With MVS, we obtain for CrNi6As (space group P4/mmm) (on the lattice of CrNi6Sb) a calculated band gap of 0.00 eV. Calculations on rhombohedral ordered Sc2RhIn0.5Ga0.5 (space group No. 166) with r²SCAN yield a density of states at the Fermi energy of 0.53 per eV per atom. Calculations on AuSi2As4 (space group I-42m) with r²SCAN yield a maximum ρλ over the transport axes of 43.5 ×10⁻¹⁶ Ω m². With vdW-DF2, we obtain for rhombohedral GeInS (space group No. 166) an E_f of -0.42 eV per atom. Calculations on C14H12N2O2 (space group Pc) with r²SCAN+rVV10 yield a calculated min. direct gap of 2.52 eV. Calculations on cubic Nb4O12Sr3 (space group No. 204) with r²SCAN yield an E_f of -3.12 eV per atom. Calculations on Au2MoO4 (space group Fd-3m) with PBE0 yield a calculated band gap of 2.70 eV. With r²SCAN, we obtain for hexagonal MgNi2Sn (space group No. 194) a density of states at the Fermi energy of 0.58 per eV per atom.